Li4Pd7Ge6 in Im-3m by a learned potential, quasi-harmonic to first order, on a structure that the potential relaxed and DFT didn't → αc (300 K, MLIP) 12.1 ×10⁻⁶ K⁻¹
ZrMoP in P-62m by PET-OMAD, quasi-harmonic to first order (on a structure that the potential relaxed and DFT didn't) → αc (300 K, MLIP) 12.3 ×10⁻⁶ K⁻¹
Fe3TiO6 in P1, triclinic by PET-OMat, quasi-harmonic to first order, on a structure that the potential relaxed and DFT didn't → αc (300 K, MLIP) 15.1 ×10⁻⁶ K⁻¹
La4Ge3 in I-43d, cubic by a learned potential, quasi-harmonic to first order, on a structure that the potential relaxed and DFT didn't → αc (300 K, MLIP) 8.6 ×10⁻⁶ K⁻¹
Ba5Rh6Sb6 in Im-3m, cubic by a learned potential, quasi-harmonic to first order, on a structure that the potential relaxed and DFT didn't → αc (300 K, MLIP) 11.3 ×10⁻⁶ K⁻¹
CoSi3P4 in I-42m, tetragonal by a learned potential, quasi-harmonic to first order, on a structure that the potential relaxed and DFT didn't → αc (300 K, MLIP) -1.3 ×10⁻⁶ K⁻¹
Zr3Ti2Ir3N in P6_3/mcm, hexagonal by a learned potential, quasi-harmonic to first order, on a structure that the potential relaxed and DFT didn't → αc (300 K, MLIP) 8.6 ×10⁻⁶ K⁻¹
Ca4MgRh6Sb6 in Im-3m, cubic by a learned potential, quasi-harmonic to first order, on a structure that the potential relaxed and DFT didn't → αc (300 K, MLIP) 11.3 ×10⁻⁶ K⁻¹
Pt2AlTaO8 in Cmm2 by a learned potential, quasi-harmonic to first order, on a structure that the potential relaxed and DFT didn't → αc (300 K, MLIP) 2.7 ×10⁻⁶ K⁻¹
La in Fm-3m, cubic by a learned potential, quasi-harmonic to first order, on a structure that the potential relaxed and DFT didn't → αc (300 K, MLIP) 4.3 ×10⁻⁶ K⁻¹; vs experimental value: La (P63/mmc): linear thermal expansion coefficient = 15 10⁻⁶/K (along c, 293 K)
LiVPO4 in P4_122, tetragonal by a learned potential, quasi-harmonic to first order, on a structure that the potential relaxed and DFT didn't → αc (300 K, MLIP) 11.3 ×10⁻⁶ K⁻¹
cubic CaF2 by a learned potential, quasi-harmonic to first order, on a structure that the potential relaxed and DFT didn't → αc (300 K, MLIP) 17.7 ×10⁻⁶ K⁻¹; vs experimental value: linear thermal expansion coefficient = 19 10⁻⁶/K (293 K)
YPdSn in Pnma by a learned potential, quasi-harmonic to first order, on a structure that the potential relaxed and DFT didn't → αc (300 K, MLIP) 10.4 ×10⁻⁶ K⁻¹
Ir4Zn3Ge in Im-3m, cubic by a learned potential, quasi-harmonic to first order, on a structure that the potential relaxed and DFT didn't → αc (300 K, MLIP) 9.5 ×10⁻⁶ K⁻¹
Zr3Nb2Ge3B in P6_3/mcm, hexagonal by a learned potential, quasi-harmonic to first order, on a structure that the potential relaxed and DFT didn't → αc (300 K, MLIP) 7.7 ×10⁻⁶ K⁻¹
NaZr2TiN4 in Cmmm, orthorhombic by a learned potential, quasi-harmonic to first order, on a structure that the potential relaxed and DFT didn't → αc (300 K, MLIP) 9.3 ×10⁻⁶ K⁻¹